Simulation summary

According to rev-vdW-DF2, HfZr$_{2}$VO$_{8}$ (P3m1, #156) has a volume of the conventional unit cell (Z = 1) of 161.3 Å³.
According to r2SCAN, IrAg$_{27}$Al$_{4}$ (Pm$\bar{3}$m, #221) has a unit cell volume (32 atoms) of 539.5 Å³.
According to PBEsol, LaZn$_{3}$Si (I4mm, #107) has a volume of the conventional unit cell of 181.9 Å³ and a number of formula units Z of 2.
At the PBEsol level, Ir$_{2}$Pt$_{3}$PdSi$_{3}$ (Amm2, #38) shows a cell volume V (18 atoms) of 255.2 Å³.